[DFT-r2SCAN] NbPbNO2 (I4cm): conventional cell volume (Z = 4) = 281.4 Å³
[DFT (LDA)] MgLiRbF4 (P4/mmm): conventional cell volume (7 atoms) = 97.17 Å³, volume per atom = 13.88 Å³
[GFN1-xTB (tight binding)] CuAu-I GaAlAs2: conventional cell volume = 91.21 Å³, number of atoms in the cell = 4
[rev-vdW-DF2] AlLaPAs (R3m): conventional cell volume (hexagonal axes) = 706.6 Å³, number of formula units Z = 6